MgCu3 in P63/mmc / r2SCAN, quasi-harmonic to first order, at constant pressure, with the electrons' part, if any / CP (r²SCAN, T = 300 K): 97.2 J/(mol K)